Calculated properties

Within r²SCAN+U, Dy2FeN3 in Immm is found to have a conventional cell volume of 152.2 Å³ and a number of atoms in the cell of 12.
Within r²SCAN, CaZnV2O7 in C2, #5 is found to have a conventional cell volume of 288.9 Å³ and a number of atoms in the cell of 22.
Within MACE-MPA-0 (machine-learned potential), NiCo2S4 in Fd-3m, #227 is found to have a conventional cell volume (Z = 8) of 819.4 Å³ and a volume per atom of 14.63 Å³.
Within GGA-PBEsol, Pt2GeSi in Pmn2_1, #31 is found to have a conventional cell volume of 124.2 Å³ and a number of formula units Z of 2.